* HfSn₂O₆ in Pnnm: r2SCAN unit cell volume (18 atoms) 220.7 Å³
* stannic oxide in P3₂21: AM05 cell volume V (9 atoms) 160.1 Å³, volume per atom 17.78 Å³
* zincblende gallium antimonide in F4̄3m: TPSS unit cell volume (8 atoms) 235.2 Å³
* AgCu₉ in Pmmm: PBEsol unit cell volume 118.9 Å³, number of atoms in the cell 10